{"compound": "Ge1 In7 Ir1 O8", "space_group": "F-43m, #216", "system": "chlorine at the oxygen position, site multiplicity 16, Wyckoff letter e, coordinates 0.88 0.88 0.88", "method": "hybrid DFT (HSE06)", "trap level E_t − E_v (+/0) [eV]": 1.38, "trap depth E_c − E_t (+/0) [eV]": 0.00}
{"compound": "zinc-blende HgS", "method": "vdW-DF-C09", "formation energy per atom [eV/atom]": -0.36, "experiment": "formation enthalpy -53.6 kJ/mol (metacinnabar, 298.15 K)"}
{"compound": "Au1 I3 Rb1", "space_group": "C2/m, #12", "method": "DFT (r2SCAN)", "formation energy per atom [eV/atom]": -0.79}
{"compound": "C1 Hf1 Sn1 Ti1", "space_group": "P-6m2, #187", "method": "DFT (r2SCAN)", "reflectance dip wavelength [nm]": 580, "minimum reflectance of the dip [%]": 46}